crystal, symmetry, theory, result
Nb6IrSn, "Pm-3, #200", HSEsol, volume of the unit cell 137.7 Å³; number of formula units Z 1
CaMgSn2Te4, "P4mm, #99", r2SCAN+rVV10, unit-cell volume (8 atoms) 245.8 Å³
Heusler Rh2CuSn, -, "MACE-MPA-0 (a learned potential that was trained on PBE), at its own relaxed structure and not DFT's", unit-cell volume (16 atoms) 240.8 Å³
Ba5Ag6C32, "C2/m, #12", r2SCAN+rVV10, unit-cell volume 1246 Å³; number of atoms in the cell 86
AuAlS2, "C2/c, #15", GGA-PBEsol, unit cell volume (16 atoms) 297.1 Å³
TiWN2, "Pmm2, #25", SevenNet-l3i5 (machine-learned potential), cell volume V (4 atoms) 41.34 Å³
ordered Mg0.2Cd0.8S, "I-4, #82", HSE, unit cell volume (20 atoms) 497.7 Å³; volume per atom 24.89 Å³
ordered Ga0.8Al0.2P0.8As0.2, "Imm2, #44", GFN1-xTB (tight binding), cell volume V (20 atoms) 448.6 Å³
KLaW2O8, "I-4, #82", r²SCAN, conventional cell volume (24 atoms) 355.9 Å³; volume per atom 14.83 Å³
CaDy2Cr2O7, "I4/mmm, #139", PBE+U, cell volume V (24 atoms) 290.4 Å³
Sr2GeO4, "I4/mmm, #139", GGA-PBEsol, unit cell volume (Z = 2) 181.0 Å³
Pb2ScNbO6, P4/mmm, r²SCAN, volume of the unit cell (Z = 1) 134.9 Å³
Fr4AuBr3, Cmmm, r²SCAN, unit cell volume (16 atoms) 824.2 Å³
TaRhSn, F-43m, N12, volume of the conventional unit cell (Z = 4) 228.7 Å³
Ta2WTi, F-43m, r²SCAN, cell volume V 273.2 Å³; number of atoms in the cell 16
Cs2MoCl6, I4/mmm, r2SCAN+rVV10, cell volume V (18 atoms) 528.1 Å³
ScHfP2, "R-3m, #166", DFT-LDA, unit cell volume (hexagonal axes) 207.5 Å³; number of atoms in the cell 12
KVHFBr2, "Pmmm, #47", GGA-PBEsol, unit cell volume 124.2 Å³; number of formula units Z 1; volume per atom 20.70 Å³
Mn2IrPt, "Cmmm, #65", r²SCAN, cell volume (Z = 2) 113.3 Å³
BiIn3Te2, "P3m1, #156", r2SCAN+rVV10, unit cell volume 219.3 Å³; number of formula units Z 1; volume per atom 36.55 Å³
SbO2, "Fm-3m, #225", SCAN, unit cell volume 143.1 Å³; number of atoms in the cell 12
Ce7ZrO16, "P4/mmm, #123", r²SCAN, volume of the conventional unit cell (Z = 1) 313.9 Å³
SnPbSeTe, P4/mmm, GGA-PBE, volume of the unit cell 127.5 Å³; number of formula units Z 1; volume per atom 31.86 Å³
AgInSiSe4, "I-4, #82", WC, cell volume 347.5 Å³; number of formula units Z 2; volume per atom 24.82 Å³
chalcopyrite MgSiAs2, -, PET-OMAD-S (machine-learned potential), unit-cell volume (16 atoms) 374.0 Å³; volume per atom 23.38 Å³
AlIn2Ga3P6, Cm, PET-MAD-S 1.6 (machine-learned potential), cell volume (24 atoms) 528.9 Å³
Pb4AsI5, "C2/m, #12", HSE, unit-cell volume 815.2 Å³; number of formula units Z 2
Ca2Pd, "P-62m, #189", r²SCAN, cell volume 242.0 Å³; number of atoms in the cell 9; volume per atom 26.89 Å³
ZrMoGa4, "C2/m, #12", r²SCAN, cell volume (24 atoms) 392.4 Å³
Na2Ag3Cl8, C2/m, r2SCAN+rVV10, unit cell volume 644.0 Å³; number of atoms in the cell 26; volume per atom 24.77 Å³
B1 CdSe, -, PBEsol+SOC, cell volume V 179.3 Å³; number of atoms in the cell 8
Co3Sn3H, "P-6m2, #187", r²SCAN, cell volume 104.4 Å³; number of atoms in the cell 7